Calculated properties

monoclinic Au₄InSb (space group Cm)
functional: r2SCAN meta-GGA
ε_2 at 3 eV excluding the intraband (Drude) term: 7.8
ε_2 at 5 eV excluding the intraband (Drude) term: 4.8

tetragonal Sr₂MnZn₂As₂O₂ (space group I4/mmm)
functional: r2SCAN meta-GGA
electronic density of states at the Fermi level N(E_F): 0.064 per eV per atom